double perovskite RuLa<sub>2</sub>LiO<sub>6</sub> was studied in DFT (PBE) (remark: not the ground state), where its unit cell volume equals 252.8 Å³ and its number of formula units Z equals 2.
Within DFT (PBEsol), ZnCdCu<sub>2</sub>O<sub>4</sub> in I-42m, No. 121 is found to have a volume of the unit cell of 175.5 Å³ and a number of formula units Z of 2.